According to HSE06+SOC, holes in InKP2S7 in C2 has a maximum PF/τ at room temperature of 12 ×10¹⁰ W/(m K² s), a maximum PF/τ at 600 K of 17 ×10¹⁰ W/(m K² s) and a maximum PF/τ at 900 K of 19 ×10¹⁰ W/(m K² s).